Calculated properties

| Compound | Space group | System | Method | Result |
|---|---|---|---|---|
| Li2ZrCl6 | R-3 | - | r²SCAN+rVV10 | basal-plane hole effective mass 4.7 m0; effective hole mass along the crystallographic c axis 0.77 m0 |
| Zr4SiC2S | P-6m2 | - | r2SCAN | interband ε_2 at 3 eV 11; interband ε_2 at 5 eV 8.1 |
| monoclinic Co2Fe6VO20P3 | C2 | - | r²SCAN+U | maximum altermagnetic spin splitting 0.41 eV; mean altermagnetic spin-splitting energy ⟨ΔE⟩ 0.155 eV; E(lowest non-altermagnetic order) − E(lowest altermagnetic order) 13.6 meV per magnetic atom |
| orthorhombic Ir5Re | Cmmm | - | PBEsol | lowest optical phonon frequency at Γ (imaginary shown as negative) 114.3 cm^-1 |
| Sc2Ru3Co | R-3m | - | PBEsol | mean density of states in a window of roughly ±0.4 eV centred on E_F 1.043 states/eV per atom; spin polarization near the Fermi level -15.48 %; maximum local spin moment 0.623 Bohr magnetons |
| La2O2Te(101) on top of HgCdO2(100) | - | - | r²SCAN+rVV10 with HSE06 band edges | ΔE_v (La2O2Te relative to HgCdO2) 1.69 eV; ΔE_c (La2O2Te relative to HgCdO2) 2.46 eV |
| Ti2PtS4Se2 | C2/m | on the lattice of Sn2PtS4Se2 | HSE06+D3(BJ) | calculated E_g^dir 0.603 eV |
| cubic Ca3SrO4 | Pm-3m | - | HSE06 | formation enthalpy -2.9 eV atom⁻¹ |
| tetragonal NiAu5 | P4/mmm | - | SOGGA | mean density of states in a window of roughly ±0.2 eV centred on E_F 0.454 states/eV per atom |
| InBN2 | P-4m2 | at 4.5 GPa | HSE06 | calculated bandgap 2.1 eV |
| B2 rhodium aluminide | Pm-3m | - | PBEsol | mean density of states in a window of roughly ±0.2 eV centred on E_F 0.293 states/eV per atom; mean Fermi speed 5.423 10⁵ m/s; directionally averaged bare plasma frequency 4.933 eV; orientation-averaged ρλ product 16.91 10⁻¹⁶ Ω m² |
| rhombohedral Au4CaP2 | R-3m | - | r2SCAN | mean density of states in a window of roughly ±0.2 eV centred on E_F 0.152 states/eV per atom |
| Tl2Ge3Cl8 | C2/m | - | r²SCAN+rVV10 | energy above the ground-state hull 90 meV/atom; cohesion energy 3.09 eV atom⁻¹; mass density 4.05 g/cc; DFT+SOC formation energy -0.950 eV atom⁻¹ |
| monoclinic Sc4SbAsSe2 | P2/m | - | r2SCAN | mean atomic volume 22 Å³ per atom |
| ScW2C3 | P63/mmc | - | r2SCAN | incompressibility 307 GPa |
| MnPd2Sn4 | R-3m | - | r2SCAN | Sn 5p orbital occupancy per atom 2.6; tin 5p band centre (filled states only, Fermi level at zero) -3.16 eV |